At the r²SCAN+U level, MoTiInO6 [#102] shows a quadrupole coupling size (Ti) of 25.8 MHz, a highest NQR line (Ti) of 4.99 MHz, a field gradient Vzz (Mo) of -3.76 ×10²¹ V/m², a field gradient's asymmetry (Mo) of 0.96, a quadrupole coupling size (Mo) of 2.00 MHz and a highest NQR line (Mo) of 0.532 MHz.